Within DFT-r2SCAN, Mg2Ir5ZnP2 (P4/mbm) is found to have a mean Bader basin volume (Mg) of 5.3 Å³, a mean Bader basin volume (Ir) of 19.8 Å³, a mean Bader basin volume (Zn) of 11.1 Å³ and a mean Bader basin volume (P) of 11.9 Å³.

Within r2SCAN+rVV10, C10H18Cl4N4O2W (C2/c) is found to have a mean Bader basin volume (N) of 11.6 Å³, a mean Bader basin volume (H) of 6.3 Å³, a mean Bader basin volume (W) of 12.3 Å³, a mean Bader basin volume (C) of 9.9 Å³, a mean Bader basin volume (O) of 13.5 Å³ and a mean Bader basin volume (Cl) of 31.5 Å³.

BaAg6Sn4 (P-6m2) was studied in DFT-r2SCAN, where its mean Bader basin volume (Ba) equals 28.1 Å³, its mean Bader basin volume (Ag) equals 21.5 Å³ and its mean Bader basin volume (Sn) equals 24.5 Å³.

CaZn6Ga6 (Immm) was studied in DFT-r2SCAN, where its mean Bader basin volume (Ca) equals 14.0 Å³, its mean Bader basin volume (Zn) equals 15.3 Å³ and its mean Bader basin volume (Ga) equals 18.7 Å³.